First-principles data

Calculations on the (110) surface plane of BaAu3Sb (Cmcm) with r2SCAN yield a work function of 3.92 eV.
With r2SCAN, we obtain for Cu4MnSe4 (I-42m) a bulk modulus of 68 GPa.
In the lab, Pb3Zn3(TeO6)(PO4)2 (P321) shows a band gap of 4.9 eV (trigonal). With HSE06, we obtain for kuksite (Pb3Zn3(TeO6)(PO4)2) a computed band gap of 4.70 eV.
Calculations on SrMg2O3 (Immm) (at 600 K) with r2SCAN yield a median free path (heat carriers) of 3.5 nm, a median speed (heat carriers) of 3.8 km/s and a median lifetime (heat carriers) of 1.1 ps.